- Rb(HF)F·H₂O [Pc]: r2SCAN net moment 0.00 μB per formula unit
- yttrium cobalt manganese oxide Y₂CoMnO₆ [P2₁/c]: HSE06 magnetic moment 0.00 μB per formula unit
- SrAcCrO4 [I4mm]: r2SCAN+U net magnetic moment per formula unit 0.00 μB
- samarium potassium oxide SmKO₂ [P6₃/mmc]: PBEsol (remark: other calculations of this phase find no net moment) net moment per formula unit 4.95 μB
- rhodium silicide RhSi [P6₃/mmc]: r2SCAN magnetic moment 0.00 μB/formula unit
- potassium platinum arsenide K₂PtAs₂ [Cmcm]: HSEsol net magnetic moment 0.00 μB per formula unit
- scandium titanium hydride ScTi₃H₆ [R3̄m]: PBE net moment 0.00 μB/formula unit
- ytterbium zinc phosphide YbZn₂P₂ [P3̄m1]: r2SCAN net magnetic moment 0.00 μB per formula unit